Simulation summary

r2SCAN+U gives trigonal CrInO6W (P-31c, trigonal) an electron mass (in the ab plane) of 1.1 m_e and an electron mass (along c) of 1.6 m_e.
r2SCAN predicts that In4GeS4 (Pa-3) has a mean on site force constant (In) of 136 N/m, a mean on site force constant (Ge) of 153 N/m and a mean on site force constant (S) of 120 N/m.
r2SCAN predicts that cubic GaIr2Mn (Fm-3m, cubic) has a log moment slope with log volume of 0.49 and a hydrostatic bulk modulus of 237 GPa.
r2SCAN gives a (10-10) thin film of Ge2Mn3SiZr3 (around 11 Å in thickness, indices relative to the ordered structure's axes, outermost Ge exchanged for Pb) a work function of 3.85 eV.
r2SCAN+U gives triclinic F7Fe5O3 (P1, triclinic) a computed band gap of 0.97 eV.
PBEsol predicts that trigonal Ga2HfLaPd2 (P-3m1, trigonal) has a volume of 19.6 Å³/atom.
r2SCAN+rVV10 gives orthorhombic AuFO2 (C2221, orthorhombic) a nearest neighbours (O–O) of 1.32 Å, a nearest neighbours (Au–O) of 1.99 Å and a nearest neighbours (Au–F) of 2.08 Å.
PBEsol gives tetragonal ordered Hf0.75Ti0.25C (I4/mmm, tetragonal) a phonon-limited resistivity at 300 K of 16.9 μΩ cm.
r2SCAN+rVV10 predicts that Pm-3m PrHg(111) on P63/mmc Ru(0001) has a work of separation of 2.97 J/m², a shortest distance across of 2.53 Å and a contact potential of -2.50 eV.
r2SCAN predicts that BaIn2O4 (Pnma) has a rms displacement along one axis at 0 K (Ba) of 0.034 Å, a rms displacement along one axis at 0 K (In) of 0.033 Å and a rms displacement along one axis at 0 K (O) of 0.056 Å.
LDA predicts that orthorhombic Al3Pd4 (Immm, orthorhombic) has a density of states within about 0.2 eV of the Fermi level of 0.370 states/eV per atom.
PBEsol+SOC gives hexagonal Ba2CoNiSb2 (P-6m2, hexagonal) a net moment of 0.25 μB/atom.
HSE06 gives orthorhombic Mg2OS (Pmmn, orthorhombic) a computed least direct gap of 4.39 eV, a density of 2.90 g/cm³ and an energy above competing phases of 62 meV/atom.
r2SCAN shifted to the HSE06 gap gives monoclinic F6RuTl2 (C2/m, monoclinic) a refractive index at 589 nm (at 28° from c) of 1.85, a refractive index at 589 nm (nearly perpendicular to the ac plane) of 1.86 and a refractive index at 589 nm (at 27° from a) of 1.88.
PET-OMat-S (machine-learned potential) predicts that orthorhombic SnV5 (Cmmm, orthorhombic) (remark: without LO-TO splitting) has a top optical phonon of 319 cm-1.
r2SCAN+rVV10 predicts that monoclinic BiBr6Cu2 (C2/m, monoclinic) has a site moments (Cu) of 0.31 μB.